Task: estimate the r²SCAN result for Ca3USc2P6 [C2/m].
Answer: U-site Vzz 4.87 ×10²¹ V/m², asymmetry parameter η of the U EFG tensor 0.30, Sc-site Vzz 0.48 ×10²¹ V/m², asymmetry parameter η of the Sc EFG tensor 0.02, magnitude of the Sc quadrupole coupling constant 2.55 MHz and highest-frequency Sc NQR line 0.547 MHz

Q: What does r²SCAN give for Na2U2SiO8F2 [I41/amd]?
A: The Si-site Vzz is -2.27 ×10²¹ V/m², the asymmetry parameter η of the Si EFG tensor is 0.00, the F-site Vzz is 2.82 ×10²¹ V/m² and the asymmetry parameter η of the F EFG tensor is 0.27.

Q: What does r²SCAN give for Ca2Pd3Ge [R-3m]?
A: The Ca-site Vzz is 0.24 ×10²¹ V/m², the asymmetry parameter η of the Ca EFG tensor is 0.00, the magnitude of the Ca quadrupole coupling constant is 0.238 MHz, the highest-frequency Ca NQR line is 0.051 MHz, the Ge-site Vzz is -0.05 ×10²¹ V/m² and the asymmetry parameter η of the Ge EFG tensor is 0.00.

Task: estimate the r²SCAN result for Na4ScIn3S8 [R-3m].
Answer: Sc-site Vzz 0.32 ×10²¹ V/m², asymmetry parameter η of the Sc EFG tensor 0.00, magnitude of the Sc quadrupole coupling constant 1.70 MHz, highest-frequency Sc NQR line 0.365 MHz, In-site Vzz -1.21 ×10²¹ V/m² and asymmetry parameter η of the In EFG tensor 0.43

Q: What does r²SCAN give for Ta4Nb4Rh [I4/mmm]?
A: The Ta-site Vzz is 3.94 ×10²¹ V/m², the asymmetry parameter η of the Ta EFG tensor is 0.42, the magnitude of the Ta quadrupole coupling constant is 302 MHz, the highest-frequency Ta NQR line is 63.6 MHz, the Nb-site Vzz is 4.23 ×10²¹ V/m² and the asymmetry parameter η of the Nb EFG tensor is 0.13.

Task: estimate the r²SCAN result for Zr3RhPt2Al3 [P-62m].
Answer: Al-site Vzz 0.05 ×10²¹ V/m²

Q: What does r²SCAN give for TiZn15 [P-6m2]?
A: The Ti-site Vzz is 0.40 ×10²¹ V/m², the asymmetry parameter η of the Ti EFG tensor is 0.00, the magnitude of the Ti quadrupole coupling constant is 2.42 MHz and the highest-frequency Ti NQR line is 0.518 MHz.

Q: What does r²SCAN give for LaYAuZn [P4mm]?
A: The Zn-site Vzz is 0.90 ×10²¹ V/m², the asymmetry parameter η of the Zn EFG tensor is 0.00, the magnitude of the Zn quadrupole coupling constant is 2.65 MHz and the highest-frequency Zn NQR line is 0.796 MHz.

Q: What does r2SCAN+rVV10 give for C24H24MnN6O8S2 [P-1]?
A: The Mn-site Vzz is 0.98 ×10²¹ V/m², the asymmetry parameter η of the Mn EFG tensor is 0.44, the magnitude of the Mn quadrupole coupling constant is 7.82 MHz, the highest-frequency Mn NQR line is 2.26 MHz, the S-site Vzz is -2.63 ×10²¹ V/m² and the asymmetry parameter η of the S EFG tensor is 0.65.

Task: estimate the r²SCAN result for AgSnTeO6 [C2/c].
Answer: Ag-site Vzz -12.1 ×10²¹ V/m², asymmetry parameter η of the Ag EFG tensor 0.32, Sn-site Vzz 10.2 ×10²¹ V/m², asymmetry parameter η of the Sn EFG tensor 0.85, Te-site Vzz 7.25 ×10²¹ V/m² and asymmetry parameter η of the Te EFG tensor 0.19

Task: estimate the r2SCAN+rVV10 result for SrPbCdCl6 [P42nm].
Answer: Cd-site Vzz -1.87 ×10²¹ V/m² and asymmetry parameter η of the Cd EFG tensor 0.08

Q: What does r²SCAN give for Gd2GeWO8 [I-4]?
A: The Ge-site Vzz is 2.73 ×10²¹ V/m², the asymmetry parameter η of the Ge EFG tensor is 0.00, the magnitude of the Ge quadrupole coupling constant is 12.9 MHz, the highest-frequency Ge NQR line is 2.15 MHz, the W-site Vzz is 30.1 ×10²¹ V/m² and the asymmetry parameter η of the W EFG tensor is 0.00.